Mn₂AlB₂ (P4/mbm) by r²SCAN -> sunlight absorbed by an opaque piece 49 %, daylight through a 10 nm film 21 %, width of hyperbolic range 0.00 eV, mean interband ε2 from 800 to 2500 nm 27
Ba2Zn4SnSi3 (P4mm) by r²SCAN -> absorption of a small sphere in water (400 to 700 nm) 11 μm²/μm³, absorption of a small sphere in water (700 to 1350 nm) 5.2 μm²/μm³
YIr₃ (R3̄m), (101̄1) facet, terminated by half a plane of Y, with Ir beneath by r²SCAN -> work function 3.4 eV
CsYZnTe3 (Cmcm) by r2SCAN+rVV10 -> mean electron effective mass 0.56 m_e
Ag₄Cu₃F₁₀ (I4/mmm), (001) facet, AgF-terminated, with CuF₂ and Ag beneath by r²SCAN -> work function 4.6 eV
RbK₄AuP₂ (P6₃/mmc) by r2SCAN+rVV10 -> electron density of states mass 0.32 m_e, effective density of conduction states at 300 K 4.6e+18 per cm³, distance to the next conduction band 0.67 eV, hole mass 3.9 m_e, hole density of states mass 11 m_e, effective density of valence states at 300 K 9.7e+20 per cm³
Ba₂GeO₄ (P2₁/c), H in an interstitial position (Hᵢ) by r2SCAN with HSE06 band edges -> transition level above valence band (+1/-1) 4.03 eV, transition level below conduction band (+1/-1) 1.79 eV
K₂Co(HPO₃)₂·2H₂O (C2/m), (201̄) facet, K-terminated, with O beneath, from the bulk band edges by r2SCAN+U -> surface electron affinity 0.1 eV
KCuScS₃ (P2₁/m) by r²SCAN -> states at the Fermi level 0.56 per eV per atom
Ca₂Nb₃Ge₄ (P2₁/c) by r²SCAN -> plasma frequency 2.06 eV, rms Fermi velocity 2.32 ×10⁵ m/s, resistivity times mean free path 29.8 ×10⁻¹⁶ Ω m², lowest plasma frequency 1.52 eV, highest plasma frequency 2.41 eV, resistivity times mean free path along best axis 22.5 ×10⁻¹⁶ Ω m²
FeNiGe (Cmcm) by r²SCAN -> largest atomic moment 2.79 μB, magnetisation 0.00 T, size of the spin polarisation at Fermi level 0.00 %, lead of parallel spins over the best other order -50 meV per magnetic atom
Ag₂PdF₆ (P4₂/mnm), electron transport by HSE06+SOC -> highest power factor over relaxation time (300 K) 14 ×10¹⁰ W/(m K² s), highest power factor over relaxation time (600 K) 25 ×10¹⁰ W/(m K² s), highest power factor over relaxation time (900 K) 32 ×10¹⁰ W/(m K² s)